Calculated properties

Bi₄SrBa₃Cs₄ (I4̄2m) | r²SCAN | maximum zone-centre phonon frequency ω_max of the modelled cell 117.8 1/cm | enthalpy of mixing ΔH_mix from the P4/nmm end members CsSrBi and CsBaBi 2.913 meV/atom
Bi₃Ni₂In₄Ag₂Sb (C2) | GGA-PBEsol (remark: doubtful: the cells may differ in a second way, such as a distortion that only some of them made, so their differences needn't come from the stated change) | maximum zone-centre phonon frequency ω_max of the modelled cell 160.9 1/cm
AlY₂N₃ (Immm) | HSE | maximum zone-centre phonon frequency ω_max of the modelled cell 650.7 1/cm
CsK2Au3Bi2 (R-3m) | HSE | maximum zone-centre phonon frequency ω_max of the modelled cell 158.3 1/cm
Sc₂SrO₄ (Fd3̄m) | r2SCAN+D3(BJ) | maximum zone-centre phonon frequency ω_max of the modelled cell 646.2 1/cm
AlRu₂Hf (R3̄m) | PET-OMat-S (machine-learned potential) | maximum zone-centre phonon frequency ω_max of the modelled cell 276.6 1/cm
chalcopyrite ZnGeAs₂ | HSEsol | maximum zone-centre phonon frequency ω_max of the modelled cell 285.3 1/cm
Bi₂PtCa (P6̄m2) | PET-OMat-S (machine-learned potential) | maximum zone-centre phonon frequency ω_max of the modelled cell 130.7 1/cm